First-principles data

According to r²SCAN+rVV10 with HSE06 band edges, Fm-3m Rb2Se(111) on R-3c Al2O3(0001) has a valence band step from Al2O3 to Rb2Se of 2.22 eV and a conduction band step from Al2O3 to Rb2Se of -3.35 eV.
According to r²SCAN+rVV10 with HSE06 band edges, the MgCl2 (0001)/CdTe (110) interface has a valence band step from CdTe to MgCl2 of -3.55 eV and a conduction band step from CdTe to MgCl2 of 2.16 eV.
At the r²SCAN+rVV10 with HSE06 band edges level, the Mg3P2O8 (011)/K3P (10-10) interface shows a valence band step from K3P to Mg3P2O8 of -6.34 eV and a conduction band step from K3P to Mg3P2O8 of 0.03 eV.
At the r²SCAN+rVV10 with HSE06 band edges level, the rhombohedral Ga2O3 (01-12)/AlPO4 (10-10) interface, lattice match 2 shows a valence band step from AlPO4 to Ga2O3 of 3.24 eV and a conduction band step from AlPO4 to Ga2O3 of 0.0303 eV.
According to r²SCAN+rVV10 with HSE06 band edges, the LiZnN (110)/AlF3 (10-14) interface has a valence band step from AlF3 to LiZnN of 5.30 eV and a conduction band step from AlF3 to LiZnN of -3.55 eV.
According to r²SCAN+rVV10 with HSE06 band edges, the ZnF2 (100)/AlF3 (01-12) interface, lattice match 2 has a valence band step from AlF3 to ZnF2 of 1.05 eV and a conduction band step from AlF3 to ZnF2 of -3.54 eV.
At the r²SCAN+rVV10 with HSE06 band edges level, P-3c1 Mg4Nb2O9(0001) on P4/nmm SnO(001) shows a valence band step from SnO to Mg4Nb2O9 of -2.68 eV and a conduction band step from SnO to Mg4Nb2O9 of 2.33 eV.
According to r²SCAN+rVV10 with HSE06 band edges, Pnma Sb2S3(100) on I-42m Cu2HgGeS4(001) has a valence band step from Cu2HgGeS4 to Sb2S3 of -0.80 eV and a conduction band step from Cu2HgGeS4 to Sb2S3 of -0.10 eV.
At the r²SCAN+rVV10 with HSE06 band edges level, the SbI3 (0001)/Sb2Te2Se (0001) interface shows a valence band step from Sb2Te2Se to SbI3 of -1.52 eV and a conduction band step from Sb2Te2Se to SbI3 of 0.462 eV.
At the r²SCAN+rVV10 with HSE06 band edges level, the Dy2O3 (110)/Lu2O3 (110) interface (remark: 4f levels left out) shows a valence band step from Lu2O3 to Dy2O3 of -0.199 eV and a conduction band step from Lu2O3 to Dy2O3 of -0.423 eV.
At the r²SCAN+rVV10 with HSE06 band edges level, the Mg3NF3 (100)/RbSmS2 (0001) interface (remark: 4f levels left out) shows a valence band step from RbSmS2 to Mg3NF3 of -1.85 eV and a conduction band step from RbSmS2 to Mg3NF3 of 0.54 eV.
At the r²SCAN+rVV10 with HSE06 band edges level, the Rb2S (110)/TlCl (110) interface shows a valence band step from TlCl to Rb2S of 0.445 eV and a conduction band step from TlCl to Rb2S of 1.14 eV.
According to r²SCAN+rVV10 with HSE06 band edges, the AgGaSe2 (110)/Bi2Al4O9 (100) interface has a valence band step from Bi2Al4O9 to AgGaSe2 of 1.69 eV and a conduction band step from Bi2Al4O9 to AgGaSe2 of -0.786 eV.
At the r²SCAN+rVV10 with HSE06 band edges level, the P (010)/TeO2 (101) interface shows a valence band step from TeO2 to P of 2.54 eV and a conduction band step from TeO2 to P of -1.20 eV.
At the r²SCAN+rVV10 with HSE06 band edges level, the Ba2TiSi2O8 (100)/rhombohedral Ga2O3 (0001) interface shows a valence band step from Ga2O3 to Ba2TiSi2O8 of -0.35 eV and a conduction band step from Ga2O3 to Ba2TiSi2O8 of 0.88 eV.
At the r²SCAN+rVV10 with HSE06 band edges level, P63/mmc MoSe2(0001) on Fm-3m GeTe(111) shows a valence band step from GeTe to MoSe2 of -0.82 eV and a conduction band step from GeTe to MoSe2 of 0.30 eV.